Computed values

When a-Fe₆₄Zr₁₇Si₁₉ (at.%) is calculated with DFT-r2SCAN (remark: a learned potential made the glass), the dens. is 6.857 g cm⁻³ and the energy of formation is -0.150 eV per atom. We ran r2SCAN+rVV10 on melt-quenched amorphous As₂₀Sb₂₀Se₆₀ (at.%) (remark: a learned potential made the glass) and found that its mass density ρ_m is 4.85 g cm⁻³. We ran r2SCAN+U on Cu₃Co₉O₁₆ [No. 21] and found that its crystallographic density D_x is 6.23 g cm⁻³ and its signed distance to the hull of all other phases (positive above) is 5 meV atom⁻¹. We ran a learned potential on melt-quenched amorphous Ge₅Si₁₈Se₆₇S₁₀ (at.%) and found that its dens. is 3.279 g cm⁻³, its number density of atoms is 30.471 atoms/nm³ and its mean number of nearest neighbours per atom is 2.462. We ran r2SCAN+rVV10 on ordered SbTe₀.₅Se₂.₅ [No. 63] and found that its crystallographic density D_x is 5.01 g cm⁻³. We ran r2SCAN+rVV10 on SrIn₃ [No. 194] and found that its crystallographic density D_x is 6.38 g cm⁻³, its signed distance to the hull of all other phases (positive above) is 52 meV atom⁻¹, its cohesion energy is 2.91 eV per atom and its electronic DOS g(E_F) is 0.55 per eV per atom. We ran DFT-r2SCAN on Y₃Cu₂ [No. 127] and found that its crystallographic density D_x is 5.56 g cm⁻³, its signed distance to the hull of all other phases (positive above) is 69 meV atom⁻¹, its cohesion energy is 4.16 eV per atom and its electronic DOS g(E_F) is 1.55 per eV per atom.